Calculated properties

Q: What does r2SCAN give for LiSrC3O3N3 in C2/c (at 300 K)?
A: The third-order force as a percentage of the second-order force for classical thermal displacements is 11, the Γ_4ph as a percentage of Γ_total for heat-carrying phonons is 12 and the percentage contribution of tunneling to thermal conductivity is 18.

Q: What does r2SCAN give for β-Mo2HfO8 in C2/c (at 300 kelvin)?
A: The third-order force as a percentage of the second-order force for classical thermal displacements is 13, the Γ_4ph as a percentage of Γ_total for heat-carrying phonons is 19 and the percentage contribution of tunneling to thermal conductivity is 16.

Task: estimate the r2SCAN result for BiNbO4 in P-1 (at 300 K).
Answer: third-order force as a percentage of the second-order force for classical thermal displacements 14, Γ_4ph as a percentage of Γ_total for heat-carrying phonons 11 and percentage contribution of tunneling to thermal conductivity 32

Q: What does r2SCAN give for WCa2SrN4 in Pbca (at 600 kelvin)?
A: The third-order force as a percentage of the second-order force for classical thermal displacements is 19, the Γ_4ph as a percentage of Γ_total for heat-carrying phonons is 13 and the percentage contribution of tunneling to thermal conductivity is 40.